With r²SCAN+rVV10, we obtain for monoclinic MgPTe₃ [C2/m] (T/K = 300) a lattice thermal conductivity along the a axis within a single 100 nm grain of 2.1 W/m-K, a single-grain lattice thermal conductivity κl (b axis, 100 nm grain) of 2.0 W/m-K and a lattice contribution to the thermal conductivity along c within one grain of size 100 nm of 0.50 W/m-K.
Calculations on ScV(PO4)2 [C2/m] (at 300 K) with r²SCAN+U yield a lattice thermal conductivity along the a axis within a single 100 nm grain of 6.2 W/m-K, a single-grain lattice thermal conductivity κl (b axis, 100 nm grain) of 10 W/m-K and a lattice contribution to the thermal conductivity along c within one grain of size 100 nm of 7.5 W/m-K.
Calculations on Mg2VF6 [P42/mnm] (at 300 K) with r²SCAN+U yield a lattice thermal conductivity along the a axis within a single 100 nm grain of 9.4 W/m-K, a single-grain lattice thermal conductivity κl (b axis, 100 nm grain) of 9.4 W/m-K and a lattice contribution to the thermal conductivity along c within one grain of size 100 nm of 12 W/m-K.
Calculations on monoclinic RhS₄Sb [C2/m] (T/K = 300) with r²SCAN+rVV10 yield a lattice thermal conductivity along the a axis within a single 100 nm grain of 1.5 W/m-K, a single-grain lattice thermal conductivity κl (b axis, 100 nm grain) of 20 W/m-K and a lattice contribution to the thermal conductivity along c within one grain of size 100 nm of 16 W/m-K.
With r²SCAN, we obtain for trigonal AsIrO₆Zn [P3̄1c] (T/K = 300) a lattice thermal conductivity along the a axis within a single 100 nm grain of 5.6 W/m-K, a single-grain lattice thermal conductivity κl (b axis, 100 nm grain) of 5.6 W/m-K and a lattice contribution to the thermal conductivity along c within one grain of size 100 nm of 2.8 W/m-K.
With r²SCAN+U, we obtain for Na2FeF5 [C2/c] (at 300 K) a lattice thermal conductivity along the a axis within a single 100 nm grain of 1.2 W/m-K, a single-grain lattice thermal conductivity κl (b axis, 100 nm grain) of 1.2 W/m-K and a lattice contribution to the thermal conductivity along c within one grain of size 100 nm of 1.8 W/m-K.
With r²SCAN, we obtain for tetragonal Cu₂FeInS₄ [I4̄2m] (T/K = 300) a lattice thermal conductivity along the a axis within a single 100 nm grain of 4.1 W/m-K, a single-grain lattice thermal conductivity κl (b axis, 100 nm grain) of 4.1 W/m-K and a lattice contribution to the thermal conductivity along c within one grain of size 100 nm of 3.6 W/m-K.
With r²SCAN, we obtain for orthorhombic ytterbium thioaluminate (YbAl₂S₄) [Cccm] (T/K = 600) a lattice thermal conductivity along the a axis within a single 100 nm grain of 2.7 W/m-K, a single-grain lattice thermal conductivity κl (b axis, 100 nm grain) of 0.71 W/m-K and a lattice contribution to the thermal conductivity along c within one grain of size 100 nm of 0.68 W/m-K.
With r²SCAN+rVV10, we obtain for ZnBeTe2 [Cm] (at 600 K) a lattice thermal conductivity along the a axis within a single 100 nm grain of 3.6 W/m-K, a single-grain lattice thermal conductivity κl (b axis, 100 nm grain) of 4.8 W/m-K and a lattice contribution to the thermal conductivity along c within one grain of size 100 nm of 3.6 W/m-K.
Calculations on YPSe3S [P-1] (at 300 K) with r²SCAN+rVV10 yield a lattice thermal conductivity along the a axis within a single 100 nm grain of 2.0 W/m-K, a single-grain lattice thermal conductivity κl (b axis, 100 nm grain) of 1.5 W/m-K and a lattice contribution to the thermal conductivity along c within one grain of size 100 nm of 0.52 W/m-K.
With r²SCAN+rVV10, we obtain for Mg4Te3Se [R3m] (at 300 K) a lattice thermal conductivity along the a axis within a single 100 nm grain of 5.4 W/m-K, a single-grain lattice thermal conductivity κl (b axis, 100 nm grain) of 5.4 W/m-K and a lattice contribution to the thermal conductivity along c within one grain of size 100 nm of 3.5 W/m-K.
With r²SCAN+rVV10, we obtain for trigonal MoS₂Se₂W [P3̄m1] (T/K = 300) a lattice thermal conductivity along the a axis within a single 100 nm grain of 31 W/m-K, a single-grain lattice thermal conductivity κl (b axis, 100 nm grain) of 31 W/m-K and a lattice contribution to the thermal conductivity along c within one grain of size 100 nm of 0.58 W/m-K.